HSE06 run on potassium antimonide (KSb) in P2_1/c, #14 finished: optical dielectric constant = 6.96, refr. index = 2.64, n_max − n_min = 0.628, reflectance in the transparent region below the gap = 0.203, αel = 11.9 Å³ per formula unit
r2SCAN and r2SCAN+rVV10 run on W2MoS6 in P-6m2 finished: optical dielectric constant = 10.5, ionic dielectric constant ε_ion = 0.04, refr. index = 3.24, n_max − n_min = 1.437, reflectance in the transparent region below the gap = 0.279, αel = 30.5 Å³ per formula unit
r²SCAN run on AgBi2NbO6 in P21/c (remark: has imaginary modes) finished: optical dielectric constant = 6.26, refr. index = 2.50, n_max − n_min = 0.130, reflectance in the transparent region below the gap = 0.184, αel = 22.4 Å³ per formula unit, highest polar longitudinal optical phonon frequency = 744 1/cm
HSE06 run on cristobalite-type phosphorus oxynitride in I2_12_12_1, #24 finished: optical dielectric constant = 2.97, refr. index = 1.72, n_max − n_min = 0.133, reflectance in the transparent region below the gap = 0.071, αel = 3.53 Å³ per formula unit
r2SCAN+U and HSE06 run on strontium gallium tungsten oxide (Sr2GaWO6) in P2_1/c, #14 finished: optical dielectric constant = 4.45, ionic dielectric constant ε_ion = 20.2, refr. index = 2.11, n_max − n_min = 0.031, reflectance in the transparent region below the gap = 0.127, αel = 15.5 Å³ per formula unit
r²SCAN run on BaCu2SiS4 in I222, #23 finished: optical dielectric constant = 5.55, refr. index = 2.36, n_max − n_min = 0.120, reflectance in the transparent region below the gap = 0.163, αel = 25.7 Å³ per formula unit, highest polar longitudinal optical phonon frequency = 526 1/cm
r²SCAN run on BeS (beryllium sulfide) in P6_3mc, #186 finished: optical dielectric constant = 4.95, ionic dielectric constant ε_ion = 2.11, refr. index = 2.22, n_max − n_min = 0.004, reflectance in the transparent region below the gap = 0.144, αel = 3.91 Å³ per formula unit
r²SCAN run on LiGaSiO4 in Pna2_1, #33 finished: optical dielectric constant = 2.64, ionic dielectric constant ε_ion = 2.89, refr. index = 1.62, n_max − n_min = 0.026, reflectance in the transparent region below the gap = 0.057, αel = 7.01 Å³ per formula unit
HSE06 run on P2Te3O11 in P21/c finished: optical dielectric constant = 3.60, refr. index = 1.90, n_max − n_min = 0.111, reflectance in the transparent region below the gap = 0.096, αel = 25.0 Å³ per formula unit
r2SCAN and HSE06 run on melilite-type Gd2Be2GeO7 finished: optical dielectric constant = 3.49, ionic dielectric constant ε_ion = 8.74, refr. index = 1.87, n_max − n_min = 0.042, reflectance in the transparent region below the gap = 0.092, αel = 14.6 Å³ per formula unit
HSE06 run on YAM (YAM) finished: optical dielectric constant = 3.29, refr. index = 1.81, n_max − n_min = 0.030, reflectance in the transparent region below the gap = 0.084, αel = 20.9 Å³ per formula unit; vs expt.: Y4Al2O9 (phase not stated): refractive index = 1.76 (sputtered film, middle of transparent range)
r2SCAN and r2SCAN+rVV10 run on bismuth aluminum bromide (BiAlBr6) in P-1, #2 finished: optical dielectric constant = 3.86, ionic dielectric constant ε_ion = 4.58, refr. index = 1.97, n_max − n_min = 0.141, reflectance in the transparent region below the gap = 0.106, αel = 30.3 Å³ per formula unit